DFT results

Calculations on C17H23Cl2N3O2Zn (P1) with r2SCAN+rVV10 yield a modulus of elasticity in shear of 5.8 GPa, an elastic modulus of 14.7 GPa, a Poisson's ratio ν of 0.28, a mass per unit volume of 1.60 g/cc, a bulk modulus B of 10.6 GPa and an A$_{U}$ of 1.8.
With DFT (r2SCAN), we obtain for Li$_{2}$Rb$_{2}$GeO$_{4}$ (P-1, triclinic) a modulus of elasticity in shear of 24.0 GPa, an elastic modulus of 61.8 GPa, a Poisson's ratio ν of 0.29, a mass per unit volume of 3.96 g/cc, a bulk modulus B of 47.0 GPa and an A$_{U}$ of 1.1.
Calculations on CaBi$_{2}$FeO$_{6}$ (calcium bismuth iron oxide) (R3, rhombohedral) with r2SCAN+U yield a modulus of elasticity in shear of 41.2 GPa, an elastic modulus of 110 GPa, a Poisson's ratio ν of 0.34, a mass per unit volume of 7.26 g/cc, a bulk modulus B of 108 GPa and an A$_{U}$ of 0.29.
With DFT (r2SCAN), we obtain for Pd3PtGe4 (Pm) a modulus of elasticity in shear of 56.3 GPa, an elastic modulus of 149 GPa, a Poisson's ratio ν of 0.32, a mass per unit volume of 10.3 g/cc, a bulk modulus B of 141 GPa and an A$_{U}$ of 0.81.
Calculations on intermetallic CaIn$_{6}$Sn$_{2}$ (P-3m1, trigonal) with DFT (r2SCAN) yield a modulus of elasticity in shear of 8.1 GPa, an elastic modulus of 22.8 GPa, a Poisson's ratio ν of 0.41, a mass per unit volume of 6.67 g/cc, a bulk modulus B of 42.8 GPa and an A$_{U}$ of 3.3.
With DFT (r2SCAN), we obtain for Tm$_{2}$Fe$_{17}$C$_{3}$ (thulium iron carbide) (R-3m, rhombohedral) a modulus of elasticity in shear of 82 GPa and an elastic modulus of 210 GPa.
With DFT (r2SCAN), we obtain for Ba$_{2}$Sb$_{2}$O$_{7}$ (Imma, orthorhombic) a modulus of elasticity in shear of 76 GPa and an elastic modulus of 193 GPa.
With DFT (r2SCAN), we obtain for intermetallic Y$_{3}$Pd$_{5}$ (P-62m, hexagonal) a modulus of elasticity in shear of 29 GPa and an elastic modulus of 81 GPa.
With DFT (r2SCAN), we obtain for V4Mo2Ru3 (P-3m1) a modulus of elasticity in shear of 99.6 GPa, an elastic modulus of 265 GPa, a Poisson's ratio ν of 0.33, a mass per unit volume of 9.34 g/cc, a bulk modulus B of 260 GPa and an A$_{U}$ of 0.08.
With DFT (r2SCAN), we obtain for Mg3IrCu2In3 (P-62m) a modulus of elasticity in shear of 34.4 GPa, an elastic modulus of 90.2 GPa, a Poisson's ratio ν of 0.31, a mass per unit volume of 7.59 g/cc, a bulk modulus B of 78.6 GPa and an A$_{U}$ of 0.30.
Calculations on RhTi2Se4 (C2/m) with DFT (r2SCAN) yield a modulus of elasticity in shear of 48.7 GPa, an elastic modulus of 124 GPa, a Poisson's ratio ν of 0.27, a mass per unit volume of 6.40 g/cc, a bulk modulus B of 91.0 GPa and an A$_{U}$ of 0.26.
With DFT (r2SCAN), we obtain for Y$_{3}$RhSb$_{3}$ (yttrium rhodium antimonide) (P3m1, trigonal) a modulus of elasticity in shear of 39 GPa and an elastic modulus of 99 GPa.
Calculations on intermetallic Pd$_{2}$AgZn (P4/mmm, tetragonal) with DFT (r2SCAN) yield a modulus of elasticity in shear of 47.1 GPa, an elastic modulus of 127 GPa, a Poisson's ratio ν of 0.35, a mass per unit volume of 10.7 g/cc, a bulk modulus B of 145 GPa and an A$_{U}$ of 2.2.
Calculations on Zr$_{2}$ScCN$_{2}$ (P-3m1, trigonal) with DFT (r2SCAN) yield a modulus of elasticity in shear of 179 GPa and an elastic modulus of 427 GPa.
With DFT (r2SCAN), we obtain for intermetallic ZrV$_{6}$Ga$_{6}$ (Immm, orthorhombic) a modulus of elasticity in shear of 67.6 GPa, an elastic modulus of 169 GPa, a Poisson's ratio ν of 0.25, a mass per unit volume of 6.68 g/cc, a bulk modulus B of 114 GPa and an A$_{U}$ of 0.29.
With DFT (r2SCAN), we obtain for intermetallic LaSc$_{5}$Rh$_{4}$ (P4/mmm, tetragonal) a modulus of elasticity in shear of 43.4 GPa, an elastic modulus of 112 GPa, a Poisson's ratio ν of 0.29, a mass per unit volume of 6.70 g/cc, a bulk modulus B of 88.7 GPa and an A$_{U}$ of 0.14.